tetragonal RbInS2 (rubidium indium sulfide) (space group I4/mcm) by r2SCAN+rVV10 → average self-force constant of Rb 40 N/m, average self-force constant of In 162 N/m, average self-force constant of S 107 N/m
monoclinic BaAg2GeSe2S2 (space group C2) by r2SCAN+rVV10 → average self-force constant of Ag 51 N/m, average self-force constant of Ba 61 N/m, average self-force constant of Ge 238 N/m, average self-force constant of Se 114 N/m, average self-force constant of S 119 N/m
monoclinic Al2TiCl8 (aluminum titanium chloride) (space group C2/c) by r2SCAN+U+rVV10 → average self-force constant of Al 261 N/m, average self-force constant of Ti 122 N/m, average self-force constant of Cl 101 N/m
cubic lithium hexahydridoplatinate(IV) (space group Fm-3m) by r2SCAN → average self-force constant of Li 22 N/m, average self-force constant of Pt 592 N/m, average self-force constant of H 105 N/m
(H3O)LiSO4 (space group Pna21) by r2SCAN → average self-force constant of Li 67 N/m, average self-force constant of H 202 N/m, average self-force constant of S 1267 N/m, average self-force constant of O 429 N/m
rhombohedral NiMnTi2O6 (nickel manganese titanium oxide) (space group R3) by r2SCAN+U → average self-force constant of Ni 171 N/m, average self-force constant of Mn 149 N/m, average self-force constant of Ti 370 N/m, average self-force constant of O 205 N/m
tetragonal MgRu2O6 (magnesium ruthenium oxide) (space group P42/mnm) by r2SCAN → average self-force constant of Mg 158 N/m, average self-force constant of Ru 517 N/m, average self-force constant of O 226 N/m
Ba2MgZrSe5 (space group Cmc21) by r2SCAN+rVV10 → average self-force constant of Ba 72 N/m, average self-force constant of Mg 103 N/m, average self-force constant of Zr 120 N/m, average self-force constant of Se 92 N/m
cubic ZrRhAs (zirconium rhodium arsenide) (space group F-43m) by r2SCAN → average self-force constant of Zr 206 N/m, average self-force constant of Rh 182 N/m, average self-force constant of As 147 N/m
orthorhombic La2AgGaS5 (lanthanum silver gallium sulfide) (space group Cmc21) by r2SCAN → average self-force constant of Ag 37 N/m, average self-force constant of La 107 N/m, average self-force constant of Ga 159 N/m, average self-force constant of S 105 N/m
orthorhombic ZnCo3F8 (zinc cobalt fluoride) (space group C222) by r2SCAN+U → average self-force constant of Zn 191 N/m, average self-force constant of Co 201 N/m, average self-force constant of F 111 N/m
monoclinic Eu5Ru2O12 (europium ruthenium oxide) (space group C2/m) by r2SCAN → average self-force constant of Eu 197 N/m, average self-force constant of Ru 501 N/m, average self-force constant of O 165 N/m